DFT results

According to r2SCAN meta-GGA, Sc2MgRh4In (P4/mmm) has a 11 component of the elastic stiffness tensor in Voigt notation of 250 GPa, a 12 component of the elastic stiffness tensor in Voigt notation of 98.9 GPa, a 13 component of the elastic stiffness tensor in Voigt notation of 107 GPa, a 33 component of the elastic stiffness tensor in Voigt notation of 246 GPa, a 44 component of the elastic stiffness tensor in Voigt notation of 75.1 GPa and a 66 component of the elastic stiffness tensor in Voigt notation of 68.8 GPa. According to r²SCAN+rVV10, C14H16N2 (P2_1/c) has a 46 component of the elastic stiffness tensor in Voigt notation of -1.0 GPa. According to r2SCAN meta-GGA, Nb5GaP2 (I4/mcm) has a 11 component of the elastic stiffness tensor in Voigt notation of 336 GPa, a 12 component of the elastic stiffness tensor in Voigt notation of 129 GPa, a 13 component of the elastic stiffness tensor in Voigt notation of 119 GPa, a 33 component of the elastic stiffness tensor in Voigt notation of 346 GPa, a 44 component of the elastic stiffness tensor in Voigt notation of 120 GPa and a 66 component of the elastic stiffness tensor in Voigt notation of 113 GPa. At the r²SCAN+rVV10 level, Sc2GeTe4 (C2/m) shows a 11 component of the elastic stiffness tensor in Voigt notation of 72.0 GPa, a 12 component of the elastic stiffness tensor in Voigt notation of 28.0 GPa, a 13 component of the elastic stiffness tensor in Voigt notation of 25.3 GPa, a 22 component of the elastic stiffness tensor in Voigt notation of 81.1 GPa, a 23 component of the elastic stiffness tensor in Voigt notation of 25.0 GPa and a 33 component of the elastic stiffness tensor in Voigt notation of 77.4 GPa.